When InAlO3 (indium aluminum oxide) in P63/mmc is calculated with r²SCAN, the Fröhlich α (electrons) is 1.23, the binding energy of the electron polaron is 103 meV, the electron-polaron mass m_pol is 0.37 mₑ, the hole polaron coupling constant (Froehlich alpha) is 3.14, the E_b (hole polaron) is 269 meV and the averaged LO-phonon energy E_LO is 82 meV.

We ran HSE06 on the (101) surface of Zr3TiO8 in I-42m (ending in O over Zr, from the bulk band edges) and found that its surface ionization energy is 7.3 eV.